Simulation summary

YIrH6 (R-3m) was studied in Meep, on r2SCAN with the gap of HSE06, where its wire-grid polarizer extinction ratio at 193 nm equals 27.8 dB and its wire-grid transmission for the passed polarisation at 193 nm equals 28 %. Bi3Mg2Ta3O14 (P1) was studied in Meep, on r2SCAN with the gap of HSE06, where its wire-grid polarizer extinction ratio at 193 nm equals 35.0 dB and its wire-grid transmission for the passed polarisation at 193 nm equals 22 %.